DFT results

1. C28H22CuF12N8OP2 [C2]: r2SCAN+rVV10 mean Bader basin volume V$_{Bader}$ of F 14.3 Å^3
2. LiMg2AlS4 [Pmn21]: r²SCAN heat of formation -1.56 eV atom⁻¹
3. CaB4S7 [Pmn21], B on S's site, site 4b at 0.24 0.84 0.51: r2SCAN with HSE06 band edges (remark: further charges may be stable) zero-phonon line for electron capture in charge state +1 2.44 eV, E$_{rel}$ (e⁻ capture at q = +1) 1.36 eV, mean phonon energy E$_{ph}$ for capture of an electron by the +1 charge state 29 meV, lower bound on the Huang–Rhys factor S for electron capture in charge state +1 47.5, classical nonradiative multiphonon (NMP) barrier for electron capture in charge state +1 0.21 eV, luminescence band maximum for radiative capture of an electron by the defect with charge +1 1.07 eV
4. Ca10MgCd [I4/mmm]: LDA V/N 33.9 Å3/atom
5. Ag2SeO3 [P21/c]: r²SCAN total (electronic + ionic) dielectric constant 9.9
6. orthorhombic Cl6 K2 V1 [Pnnm]: r2SCAN+U+rVV10 shifted to the HSE06 gap refractive index at 589 nm for light polarized along a 2.09, refractive index n$_b$ at 589 nm 2.05, n (E ∥ c, λ = 589 nm) 1.97
7. rhombohedral Cd4 Mg2 Se7 Zn1 [R3m], neutral vacant magnesium site (site 1 of 2), 42-atom cell: GGA-PBEsol (remark: doubtful: the moment doesn't fit the electron count, so bands are partly filled on this k-mesh) total spin moment per cell 1.127 μB, maximum local spin moment 0.166 μB
8. orthorhombic La2 Pd1 Zn5 [Cmcm]: r²SCAN nearest-neighbour spacing d(Zn–Zn) 2.51 Å, distance between the nearest palladium and zinc atoms 2.58 Å, distance between the nearest lanthanum and zinc atoms 3.11 Å
9. tetragonal Au4 Sc5 Sn1 [P4/mmm]: r²SCAN reflectivity (450 nm) 39 %, reflectivity (550 nm) 42 %, reflectivity (633 nm) 50 %, reflectivity (650 nm) 51 %
10. Ruddlesden-Popper SrSm$_2$Al$_2$O$_7$, conduction electrons: HSE S (900 K, doping 1e+18 cm⁻³) -569 uV/K, S (900 K, doping 1e+19 cm⁻³) -372 uV/K, S (900 K, doping 1e+20 cm⁻³) -186 uV/K, S (900 K, doping 1e+21 cm⁻³) -54 uV/K
11. orthorhombic yttrium fluoride [Pnma], silver interstitial migration, orthorhombic, 1+ charge state: r²SCAN barrier to migration in the [0 1 0] direction 0.60 eV, upper bound to the energy barrier for migration in three dimensions 1.16 eV
12. cubic Co1 Pt1 Ti1 Zn1 [F$\bar{4}$3m]: r²SCAN (remark: not the ground state) θ$_D$^el 354.4 K
13. orthorhombic carbon monoxide [Pnma]: PBE0-1/3 calculated minimum direct energy gap 9.446 eV
14. T2-phase Nb$_5$GeB$_2$: r²SCAN V/N 14.4 Å3/atom
15. GeSbSe [Pnna]: r2SCAN+rVV10 and r2SCAN strongest infrared line wavenumber 241 cm^-1, I$_{IR}$ of the strongest band 56.4 km/mol, infrared intensity sum 296 km/mol, frequency of the highest polar LO mode 304 cm^-1
16. P63/mmc Mg(0001) on P-3m1 La2O2Se(0001), fit 3: r2SCAN+rVV10 minimum atom–atom distance between film and substrate 2.09 Å, dipole potential step across the interface 1.66 eV